{"compound": "Sr2BN2H", "space_group": "Pnma", "method": "r2SCAN shifted to the HSE06 gap", "energy at which direct absorption first reaches 1 per micrometre [eV]": 4.40, "calculated energy difference ΔE (absorption onset minus band gap) [eV]": 0.32, "energy at which direct absorption first reaches 10 per micrometre [eV]": 4.57, "direct-transition absorption coefficient α(589 nm) [per μm]": 0.00, "limiting efficiency of a 0.5-micrometre-thick solar cell based on the direct absorption spectrum [%]": 0.0}
{"compound": "NaLi2AlF6", "space_group": "R3", "method": "r2SCAN shifted to the HSE06 gap", "energy at which direct absorption first reaches 1 per micrometre [eV]": 10.34, "calculated energy difference ΔE (absorption onset minus band gap) [eV]": 0.12, "energy at which direct absorption first reaches 10 per micrometre [eV]": 10.74, "direct-transition absorption coefficient α(589 nm) [per μm]": 0.00, "limiting efficiency of a 0.5-micrometre-thick solar cell based on the direct absorption spectrum [%]": 0.0}
{"compound": "Li2UCl6", "space_group": "P-31m", "method": "r2SCAN+U shifted to the HSE06 gap", "energy at which direct absorption first reaches 1 per micrometre [eV]": 3.36, "calculated energy difference ΔE (absorption onset minus band gap) [eV]": 0.15, "energy at which direct absorption first reaches 10 per micrometre [eV]": 5.05, "direct-transition absorption coefficient α(589 nm) [per μm]": 0.00, "limiting efficiency of a 0.5-micrometre-thick solar cell based on the direct absorption spectrum [%]": 0.7}
{"compound": "CsNaNbOF5", "space_group": "Pbcn", "method": "r2SCAN shifted to the HSE06 gap", "energy at which direct absorption first reaches 1 per micrometre [eV]": 6.52, "calculated energy difference ΔE (absorption onset minus band gap) [eV]": 0.08, "energy at which direct absorption first reaches 10 per micrometre [eV]": 7.40, "direct-transition absorption coefficient α(589 nm) [per μm]": 0.00, "limiting efficiency of a 0.5-micrometre-thick solar cell based on the direct absorption spectrum [%]": 0.0}